MgY4Co in F-43m; DFT-PBE; unit cell volume (Z = 16): 2516 Å³
MgPd6Si4 in P-6m2; DFT-r2SCAN; unit-cell volume (Z = 1): 164.1 Å³
WC2 in R-3m, #166; BEEF-vdW; conventional cell volume (hexagonal axes): 167.3 Å³; number of formula units Z: 6; volume per atom: 9.297 Å³
Sn2Mo2SSe7 in P3m1; PBE+D3(BJ); cell volume V: 262.1 Å³; number of formula units Z: 1
Y2Au3Ga5 in P-4m2, #115; DFT-r2SCAN; unit cell volume (10 atoms): 192.8 Å³
InGaAsSb in R3m, #160; DFT-r2SCAN; unit-cell volume (hexagonal axes): 344.0 Å³; number of formula units Z: 3
Fe3Ni4 in C2/m; SevenNet-0 (machine-learned potential); unit cell volume: 154.3 Å³; number of atoms in the cell: 14
CrGaF6 in P-3, #147; MACE-MPA-0 (machine-learned potential); unit cell volume: 307.5 Å³; number of atoms in the cell: 24; volume per atom: 12.81 Å³
Ge5SnS5Te in P3m1, #156; r2SCAN+rVV10 (remark: doubtful: it relaxed to a cell whose proportions differ from the given one's by over 8%); unit cell volume (Z = 1): 290.4 Å³
WTiC in Cmmm; DFT-PBEsol; volume of the conventional unit cell (12 atoms): 150.3 Å³
ordered Cd0.5Zn0.5S in P-4m2, #115; PET-MAD-S 1.6+D3(BJ) (machine-learned potential); cell volume V (4 atoms): 87.79 Å³
A-type Y2O3 in P-3m1; DFT-PBEsol; cell volume V (5 atoms): 66.25 Å³; volume per atom: 13.25 Å³